At the DFT (r2SCAN) level, ZrV2Fe9 (R-3m) shows a volume of 13.3 Å³ per atom. At the r2SCAN+rVV10 level, As (P-3m1) shows a mean Bader charge (As) of 0.00 e. At the r2SCAN+D3(BJ) level, 1T-hafnium disulphide (No. 164) (+1.5% biaxial (0001) strain at constant perpendicular cell length) shows a lowest optical phonon at the zone centre (negative if imaginary) of 154.1 cm⁻¹. According to DFT (r2SCAN), Fe$_3$IrPd$_{12}$ (No. 123) has a states at Fermi level with spin-orbit coupling of 0.71 per eV per atom. At the r2SCAN+rVV10 level, tetragonal ThK2I2Br4 (I4/mmm) shows a field gradient Vzz (K) of 0.39 ×10²¹ V/m², a field gradient's asymmetry (K) of 0.00, a quadrupole coupling size (K) of 0.570 MHz, a highest NQR line (K) of 0.285 MHz, a field gradient Vzz (Th) of 19.8 ×10²¹ V/m² and a field gradient's asymmetry (Th) of 0.00. At the DFT (r2SCAN) level, BaSr$_3$N$_2$H$_2$ (No. 8) shows a mean Bader basin volume (Ba) of 28.3 Å³, a mean Bader basin volume (Sr) of 20.3 Å³, a mean Bader basin volume (N) of 21.3 Å³ and a mean Bader basin volume (H) of 17.1 Å³. According to hybrid DFT (HSE06), Ba2Cu2FeO6 (R-3m) has a sizes of the largest moments within atomic spheres (Fe) of 3.93 μB, a sizes of the largest moments within atomic spheres (Cu) of 0.62 μB and a sizes of the largest moments within atomic spheres (O) of 0.16 μB. According to HSE06 + SOC, holes in Zn$_3$InAlSe$_6$ (No. 146) has a Seebeck coefficient at 300 K (doping 1e+18 per cm³) of 479 μV/K, a Seebeck coefficient at 300 K (doping 1e+19 per cm³) of 286 μV/K, a Seebeck coefficient at 300 K (doping 1e+20 per cm³) of 124 μV/K and a Seebeck coefficient at 300 K (doping 1e+21 per cm³) of 42 μV/K. At the r2SCAN+rVV10 level, Cu3(TeO3)2Br2 (C2/m) shows a vibrational free energy (50 K) of 54 meV/atom, a vibrational free energy (100 K) of 50 meV/atom, a vibrational free energy (200 K) of 34 meV/atom, a vibrational free energy (298 K) of 9 meV/atom, a vibrational free energy (600 K) of -105 meV/atom and a vibrational free energy (1000 K) of -313 meV/atom. According to DFT (r2SCAN), Cr2HfS4 (C2/m) (at 600 K) (remark: metallic, and in good metals electrons carry most of the heat; the lattice part leaves out scattering by electrons, so may be too high) has a lattice thermal conductivity within one 100 nm grain (a) of 1.1 W/(m K), a lattice thermal conductivity within one 100 nm grain (b) of 1.6 W/(m K) and a lattice thermal conductivity within one 100 nm grain (c) of 0.97 W/(m K). At the DFT (r2SCAN) level, Sc6CN2S3 (C2/m) shows a bulk modulus of 143 GPa. According to r2SCAN shifted to the HSE06 gap, Li$_2$PdRhF$_8$ (No. 65) has a computed onset above band gap of 0.18 eV, an onset of direct absorption at 10 per μm of 2.47 eV, a direct absorption at 589 nm of 0.93 per μm and an efficiency of an ideal solar cell 0.5 μm thick by direct absorption of 17.1 %.